Simulation summary

Formula  Symmetry  Theory  Result
TaFe3Ni2  Fmm2  r2SCAN  unit cell volume 306.1 Å³; number of atoms in the cell 24
K2Cu3MgF12  R-3m  r2SCAN  unit cell volume (hexagonal axes, Z = 3) 771.1 Å³